Computed values

Sn (100)/Ti-terminated Ti<sub>2</sub>AlN (0001) (211 MAX structure) interface by r2SCAN+rVV10 -> work of separation 3.44 J/m^2, adhesion work (no more than twice the surface energy of the metal) 1.19 J/m^2, contact angle (CA) 0 °, interface distance d<sub>int</sub> 2.28 Å
NaCl-type TbTe (100) on cubic PbSe (100) by r2SCAN+rVV10 (remark: this method failed a lab check: work of separation) -> work of separation 0.87 J/m^2
Fddd TiSi2(111) on Cmcm NbB(111) by r2SCAN+rVV10 -> work of separation 4.13 J/m^2, minimum interfacial distance 2.04 Å, contact potential difference Φ(film) − Φ(substrate) 0.31 eV
tetragonal ZnF<sub>2</sub> (100) on monoclinic In<sub>2</sub>Ge<sub>2</sub>O<sub>7</sub> (111) by r2SCAN+rVV10 -> work of separation 1.30 J/m^2, minimum interfacial distance 1.97 Å, interface dipole 0.521 eV
face-centered cubic Ag (111) on monoclinic Nb<sub>2</sub>Se<sub>3</sub> (10-1), fit 2 by r2SCAN+rVV10 -> work of separation 0.952 J/m^2, minimum interfacial distance 2.66 Å, contact potential difference Φ(film) − Φ(substrate) -0.274 eV
rhombohedral MoS<sub>2</sub> (0001) on orthorhombic BiNbO<sub>4</sub> (010) by r2SCAN+rVV10 -> work of separation 0.25 J/m^2, minimum interfacial distance 3.40 Å, interface dipole 0.09 eV
C2/c Y2SiO5(20-1) on C2/c Lu2SiO5(20-1) by r2SCAN+rVV10 -> work of separation 2.66 J/m^2, minimum interfacial distance 2.13 Å, interface dipole -0.331 eV
cubic CoSi<sub>2</sub> (110) on chalcopyrite AgInTe<sub>2</sub> (110) by r2SCAN+rVV10 (remark: this method failed a lab check: work of separation) -> work of separation 1.27 J/m^2
rhombohedral RbLuSe<sub>2</sub> (10-11) on orthorhombic ScAlN<sub>2</sub> (010) [wurtzite (10-10)] by r2SCAN+rVV10 -> work of separation 0.67 J/m^2, minimum interfacial distance 2.83 Å, interface dipole -1.33 eV
monoclinic Y<sub>2</sub>Si<sub>2</sub>O<sub>7</sub> (110) on InSe (0001) (P6<sub>3</sub>/mmc) by r2SCAN+rVV10 -> work of separation 0.370 J/m^2, minimum interfacial distance 2.98 Å, interface dipole 0.232 eV
tetragonal WO<sub>3</sub> (001) on tetragonal SmSF (001) by r2SCAN+rVV10 -> work of separation 0.592 J/m^2, minimum interfacial distance 2.38 Å
tetragonal Ti<sub>3</sub>Ge (110) on hexagonal AlN (10-10) by r2SCAN+rVV10 (remark: this method failed a lab check: work of separation) -> work of separation 2.71 J/m^2
cubic TiIr<sub>3</sub> (110) on monoclinic SrBi<sub>2</sub>O<sub>4</sub> (100) by r2SCAN+rVV10 (remark: this method failed a lab check: work of separation) -> work of separation 1.26 J/m^2
trigonal CaZn<sub>2</sub>As<sub>2</sub> (0001) on orthorhombic KCuO<sub>2</sub> (010), fit 3 by r2SCAN+rVV10 -> work of separation 0.181 J/m^2, minimum interfacial distance 3.17 Å, interface dipole 0.785 eV
hexagonal Ho (10-10) on monoclinic Al<sub>2</sub>O<sub>3</sub> (100) by r2SCAN+rVV10 (remark: this method failed a lab check: work of separation) -> work of separation 1.01 J/m^2
Ru (0001)/NbN (001) (rock salt structure) interface by r2SCAN+rVV10 -> work of separation 3.44 J/m^2, adhesion work (no more than twice the surface energy of the metal) 3.44 J/m^2, contact angle (CA) 87 °, interface distance d<sub>int</sub> 2.17 Å